Simulation summary

Ca2Rb3Br6F (#139) | r2SCAN+rVV10 shifted to the HSE06 gap | refractive index extrapolated to infinite wavelength: 1.65 | electronic dielectric constant: 2.72 | refractive index at 589 nm: 1.67 | static electronic birefringence: 0.018 | Δn(589 nm): 0.020 | Abbe number Vd: 37
C2H9B3Cl2N4 (P-1) | r2SCAN+rVV10 shifted to the HSE06 gap | refractive index extrapolated to infinite wavelength: 1.64 | electronic dielectric constant: 2.68 | refractive index at 589 nm: 1.66 | static electronic birefringence: 0.065 | Δn(589 nm): 0.067 | Abbe number Vd: 47
TlAgPuCl6 (P-31c) | r2SCAN+rVV10 shifted to the HSE06 gap | refractive index extrapolated to infinite wavelength: 1.99 | electronic dielectric constant: 3.94 | refractive index at 589 nm: 1.89 | static electronic birefringence: 0.085 | Δn(589 nm): 0.151 | direct absorption edge (α = 1 μm⁻¹): 1.55 eV
LaZrSbO6 (P312) | r2SCAN shifted to the HSE06 gap | refractive index extrapolated to infinite wavelength: 1.91 | electronic dielectric constant: 3.67 | refractive index at 589 nm: 1.95 | static electronic birefringence: 0.069 | Δn(589 nm): 0.074 | Abbe number Vd: 42
OsLiKBr6 (#163) | r2SCAN+rVV10 shifted to the HSE06 gap | refractive index extrapolated to infinite wavelength: 2.09 | electronic dielectric constant: 4.38 | refractive index at 589 nm: 1.93 | static electronic birefringence: 0.070 | Δn(589 nm): 0.060 | direct absorption edge (α = 1 μm⁻¹): 1.45 eV
FeSm2LiO6 (#148) | r2SCAN+U shifted to the HSE06 gap | refractive index extrapolated to infinite wavelength: 2.50 | electronic dielectric constant: 6.23 | refractive index at 589 nm: 2.74 | static electronic birefringence: 0.027 | Δn(589 nm): 0.018 | direct absorption edge (α = 1 μm⁻¹): 2.80 eV
InTeF (#11) | r2SCAN+rVV10 shifted to the HSE06 gap | refractive index extrapolated to infinite wavelength: 2.60 | electronic dielectric constant: 6.75 | refractive index at 589 nm: 3.00 | static electronic birefringence: 0.530 | Δn(589 nm): 0.967 | direct absorption edge (α = 1 μm⁻¹): 1.88 eV
O3-NaScO2 (R-3m) | r2SCAN shifted to the HSE06 gap | refractive index extrapolated to infinite wavelength: 1.84 | electronic dielectric constant: 3.37 | refractive index at 589 nm: 1.87 | static electronic birefringence: 0.105 | Δn(589 nm): 0.113 | Abbe number Vd: 41
PbZn(SeO4)2 (R-3) | r2SCAN shifted to the HSE06 gap | refractive index extrapolated to infinite wavelength: 1.93 | electronic dielectric constant: 3.74 | refractive index at 589 nm: 1.97 | static electronic birefringence: 0.054 | Δn(589 nm): 0.058 | Abbe number Vd: 38
YCrTiO6 (Cc) | r2SCAN+U shifted to the HSE06 gap | refractive index extrapolated to infinite wavelength: 2.34 | electronic dielectric constant: 5.47 | refractive index at 589 nm: 2.60 | static electronic birefringence: 0.236 | Δn(589 nm): 0.340 | direct absorption edge (α = 1 μm⁻¹): 2.36 eV
Bi6VO16P2 (#5) | r2SCAN+U shifted to the HSE06 gap | refractive index extrapolated to infinite wavelength: 2.14 | electronic dielectric constant: 4.56 | refractive index at 589 nm: 2.19 | static electronic birefringence: 0.078 | Δn(589 nm): 0.094 | Abbe number Vd: 29
Cu3YBa2O6F (#47) | r2SCAN shifted to the HSE06 gap | refractive index extrapolated to infinite wavelength: 2.33 | electronic dielectric constant: 5.41 | refractive index at 589 nm: 2.57 | static electronic birefringence: 0.394 | Δn(589 nm): 0.603 | direct absorption edge (α = 1 μm⁻¹): 3.03 eV
PuLi2Cl8 (#12) | r2SCAN+rVV10 shifted to the HSE06 gap | refractive index extrapolated to infinite wavelength: 1.74 | electronic dielectric constant: 3.04 | refractive index at 589 nm: 1.80 | static electronic birefringence: 0.226 | Δn(589 nm): 0.274 | direct absorption edge (α = 1 μm⁻¹): 2.60 eV
Fr4O5Te (#79) | r2SCAN+rVV10 shifted to the HSE06 gap | refractive index extrapolated to infinite wavelength: 1.84 | electronic dielectric constant: 3.39 | refractive index at 589 nm: 1.88 | static electronic birefringence: 0.059 | Δn(589 nm): 0.071 | Abbe number Vd: 31
PaMnBr6 (#148) | r2SCAN+U+rVV10 shifted to the HSE06 gap | refractive index extrapolated to infinite wavelength: 1.91 | electronic dielectric constant: 3.64 | refractive index at 589 nm: 1.95 | static electronic birefringence: 0.006 | Δn(589 nm): 0.007 | Abbe number Vd: 32
Hg4SiSe6 (#9) | r2SCAN+rVV10 shifted to the HSE06 gap | refractive index extrapolated to infinite wavelength: 3.08 | electronic dielectric constant: 9.49 | refractive index at 589 nm: 3.21 | static electronic birefringence: 0.107 | Δn(589 nm): 0.182 | direct absorption edge (α = 1 μm⁻¹): 0.78 eV
AlInSeS2 (#36) | r2SCAN+rVV10 shifted to the HSE06 gap | refractive index extrapolated to infinite wavelength: 2.46 | electronic dielectric constant: 6.03 | refractive index at 589 nm: 2.62 | static electronic birefringence: 0.069 | Δn(589 nm): 0.068 | direct absorption edge (α = 1 μm⁻¹): 2.78 eV
YTbSi2O7 (#5) | r2SCAN shifted to the HSE06 gap | refractive index extrapolated to infinite wavelength: 1.71 | electronic dielectric constant: 2.93 | refractive index at 589 nm: 1.73 | static electronic birefringence: 0.054 | Δn(589 nm): 0.056 | Abbe number Vd: 64
scandium vanadate (ScVO4) (#13) | r2SCAN shifted to the HSE06 gap | refractive index extrapolated to infinite wavelength: 2.41 | electronic dielectric constant: 5.79 | refractive index at 589 nm: 2.52 | static electronic birefringence: 0.217 | Δn(589 nm): 0.250 | Abbe number Vd: 17
Y3CeK3Se8 (#166) | r2SCAN+rVV10 shifted to the HSE06 gap | refractive index extrapolated to infinite wavelength: 2.28 | electronic dielectric constant: 5.19 | refractive index at 589 nm: 2.50 | static electronic birefringence: 0.201 | Δn(589 nm): 0.351 | direct absorption edge (α = 1 μm⁻¹): 2.42 eV
MoNdO4Cl (#55) | r2SCAN shifted to the HSE06 gap | refractive index extrapolated to infinite wavelength: 1.92 | electronic dielectric constant: 3.71 | refractive index at 589 nm: 1.97 | static electronic birefringence: 0.119 | Δn(589 nm): 0.131 | Abbe number Vd: 29
TiAg2F7 (#15) | r2SCAN shifted to the HSE06 gap | refractive index extrapolated to infinite wavelength: 2.65 | electronic dielectric constant: 7.04 | refractive index at 589 nm: 1.41 | static electronic birefringence: 2.012 | Δn(589 nm): 1.260 | direct absorption edge (α = 1 μm⁻¹): 1.00 eV
KPbPS4 (Pnma) | r2SCAN+rVV10 shifted to the HSE06 gap | refractive index extrapolated to infinite wavelength: 2.33 | electronic dielectric constant: 5.44 | refractive index at 589 nm: 2.46 | static electronic birefringence: 0.089 | Δn(589 nm): 0.125 | Abbe number Vd: 14
Cu3PbLi4F12 (#204) | r2SCAN shifted to the HSE06 gap | refractive index extrapolated to infinite wavelength: 1.58 | electronic dielectric constant: 2.49 | refractive index at 589 nm: 1.59 | Abbe number Vd: 65 | direct absorption edge (α = 1 μm⁻¹): 5.09 eV | theoretical absorption threshold measured from the band-gap energy: 0.18 eV
CsYB4H16 (#88) | r2SCAN shifted to the HSE06 gap | refractive index extrapolated to infinite wavelength: 1.56 | electronic dielectric constant: 2.44 | refractive index at 589 nm: 1.58 | static electronic birefringence: 0.009 | Δn(589 nm): 0.010 | Abbe number Vd: 44
SnTiMn2O6 (#146) | r2SCAN+U shifted to the HSE06 gap | refractive index extrapolated to infinite wavelength: 2.14 | electronic dielectric constant: 4.58 | refractive index at 589 nm: 2.22 | static electronic birefringence: 0.055 | Δn(589 nm): 0.064 | Abbe number Vd: 17
Re3FeLa5O16 (#2) | r2SCAN+U shifted to the HSE06 gap | refractive index extrapolated to infinite wavelength: 2.43 | electronic dielectric constant: 5.92 | refractive index at 589 nm: 2.69 | static electronic birefringence: 0.217 | Δn(589 nm): 0.805 | direct absorption edge (α = 1 μm⁻¹): 1.60 eV
PaKCsF6 (#163) | r2SCAN shifted to the HSE06 gap | refractive index extrapolated to infinite wavelength: 1.40 | electronic dielectric constant: 1.97 | refractive index at 589 nm: 1.41 | static electronic birefringence: 0.014 | Δn(589 nm): 0.014 | Abbe number Vd: 62
BaCsB3O6 (#150) | r2SCAN shifted to the HSE06 gap | refractive index extrapolated to infinite wavelength: 1.61 | electronic dielectric constant: 2.60 | refractive index at 589 nm: 1.63 | static electronic birefringence: 0.062 | Δn(589 nm): 0.065 | Abbe number Vd: 67
URb2Cl5 (#62) | r2SCAN+U shifted to the HSE06 gap | refractive index extrapolated to infinite wavelength: 1.72 | electronic dielectric constant: 2.96 | refractive index at 589 nm: 1.75 | static electronic birefringence: 0.017 | Δn(589 nm): 0.026 | Abbe number Vd: 26
InCa3P3 (#62) | r2SCAN shifted to the HSE06 gap | refractive index extrapolated to infinite wavelength: 2.87 | electronic dielectric constant: 8.23 | refractive index at 589 nm: 3.34 | static electronic birefringence: 0.049 | Δn(589 nm): 0.132 | direct absorption edge (α = 1 μm⁻¹): 2.09 eV
potassium copper phosphate (KCuPO4) (#61) | r2SCAN shifted to the HSE06 gap | refractive index extrapolated to infinite wavelength: 1.64 | electronic dielectric constant: 2.69 | refractive index at 589 nm: 1.67 | static electronic birefringence: 0.074 | Δn(589 nm): 0.096 | Abbe number Vd: 25